DFT results

With r²SCAN+rVV10, we obtain for amorphous As23Te77 (remark: a learned potential made the glass) a S_vib at T = 300 K of 5.94 k_B per atom and a zero-point energy of 18.4 meV atom⁻¹. Calculations on Rh₄Y₃B₄C₃ in I4/mmm with r2SCAN yield an E above hull of 29 meV atom⁻¹, a cohesion energy of 6.49 eV atom⁻¹, a density of states at the Fermi level of 0.33 per eV per atom, an unenhanced Sommerfeld coefficient γ of 10.8 mJ/(mol K²) and a ρ of 7.00 g/cc.